When MoVGe$_{4}$ (Cmmm) (1:1 superlattice) is calculated with DFT (PBEsol), the elastic Debye temperature is 528.8 K.
We ran HSE12s on ordered Ta$_{0.5}$Nb$_{0.5}$P (Pmm2) and found that its elastic Debye temperature is 505.3 K.
We ran DFT (PBEsol) on CsRbAuCl (R3m) and found that its elastic Debye temperature is 109.2 K.
We ran DFT (PBEsol) on Tl2MnGeTe4 (I-42m) and found that its elastic Debye temperature is 143.4 K.
We ran PET-OMat-S (machine-learned potential) on CoFe$_{3}$ (Pmmn) and found that its elastic Debye temperature is 515.5 K.
We ran PET-OMat-S (machine-learned potential) on Ni$_{3}$Ti (R$\bar{3}$m) and found that its elastic Debye temperature is 490.6 K.
When NiSrCl$_{6}$ (R$\bar{3}$m) is calculated with hybrid DFT (HSE06) (remark: doubtful: it relaxed to a cell whose proportions differ from the given one's by over 8%), the elastic Debye temperature is 132.8 K.
We ran PET-MAD-S 1.6 (machine-learned potential) on Zr3Ta2Al (Cmmm) and found that its elastic Debye temperature is 262.9 K.
When LaNi2Ga (R-3m) is calculated with hybrid DFT (HSE06), the elastic Debye temperature is 269.7 K.
When ordered Ga$_{0.5}$Al$_{0.5}$Sb (C2/m) is calculated with PET-OMat-S+D3(BJ) (machine-learned potential), the elastic Debye temperature is 246.7 K.
When NaGeP (R3m) is calculated with DFT (LDA), the elastic Debye temperature is 351.3 K.
We ran DFT (PBEsol) on PdGeTe (F$\bar{4}$3m) and found that its elastic Debye temperature is 208.7 K.
When Cd$_{3}$BeMg$_{2}$S$_{6}$ (P3m1) is calculated with DFT (r2SCAN), the elastic Debye temperature is 250.2 K.
When Sn$_{2}$Si$_{3}$C$_{3}$ (Pm) is calculated with hybrid DFT (HSE06), the elastic Debye temperature is 490.8 K.